With r2SCAN+rVV10, we obtain for BiIrSe [Pbca] a total magnetic moment of 0.00 μB per formula unit. Calculations on AgCuZnSnTe₄ [I4̄] with DFT (r2SCAN) yield a net magnetic moment of 0.00 μB per formula unit. With r2SCAN+rVV10, we obtain for Ti₃S₄F [C2/m] a total magnetic moment of 0.00 μB per formula unit. With DFT (r2SCAN), we obtain for Li₂CaMgF₆ [I4₁/acd] a total magnetic moment per formula unit of 0.00 μB. With r2SCAN+U, we obtain for Sr₂YFe₃O₈ [P4/mmm] a total spin moment of 0.00 μB/formula unit. With DFT (r2SCAN), we obtain for Ni₂SbAs₂P [Pm] a net magnetic moment of 0.00 μB/formula unit. With DFT (r2SCAN), we obtain for TaBe₂B₆ [P6₃/mmc] a total spin moment per formula unit of 0.00 μB. With DFT (r2SCAN), we obtain for Na3ZrF8 [Cmcm] a total spin moment of 0.00 μB per formula unit. With r2SCAN+U, we obtain for K₃VBr₅ [P6₃/mcm] a total spin moment of 0.00 μB/formula unit. Calculations on La₈GaAl₇O₂₄ [Pm3̄m] with hybrid DFT (HSE06) yield a total spin moment of 0.00 μB/formula unit. Calculations on PdNi₅ [P6̄2m] with DFT-LDA (remark: another spin order may be lower) yield a total magnetic moment of 3.52 μB per formula unit. With DFT (r2SCAN), we obtain for KPt₂S₃ [R3̄m] a total magnetic moment per formula unit of 0.00 μB. With r2SCAN+rVV10, we obtain for LiDy₃C [Pm3̄m] (remark: 4f moments left out) a magnetic moment of 0.00 μB per formula unit. Calculations on Cu2SiSe3 [P-1] with DFT (r2SCAN) yield a net magnetic moment of 0.00 μB per formula unit. With DFT (PBEsol), we obtain for AcNi2B2 [I4/mmm] a net magnetic moment of 0.00 μB/formula unit. Calculations on LiCa₃OsO₆ [R3̄c] with HSEsol (remark: in its own antiferromagnetic order) yield a net magnetic moment of 0.00 μB per formula unit. Calculations on Hg₅Te₂Br₁₂ [P1] with r2SCAN+rVV10 yield a magnetic moment of 0.00 μB/formula unit. Calculations on NaHf₅Ti₂Si₇Te₇ [Cc] with DFT (r2SCAN) yield a magnetic moment of 0.00 μB/formula unit. With LAK, we obtain for Fe₂Co₃Ni₃ [P4mm] (remark: another spin order may be lower) a M_tot per f.u. of 13.77 μB. With hybrid DFT (HSE06), we obtain for Zr₂CuAu₃In₂ [P4̄m2] a net moment per formula unit of 0.00 μB. Calculations on Mo₆N₇ [P6₃mc] with DFT (r2SCAN) yield a net moment of 0.00 μB/formula unit. Calculations on HgZr₄N₃ [P6₃/mmc] with DFT (r2SCAN) yield a total spin moment of 0.00 μB/formula unit. With r2SCANh, we obtain for KLi₂As [R3̄m] a magnetic moment of 0.00 μB/formula unit. Calculations on Ba₂SnMnO₆ [P4/mmm] with hybrid DFT (HSE06) (remark: not the ground state) yield a magnetic moment per formula unit of 3.00 μB.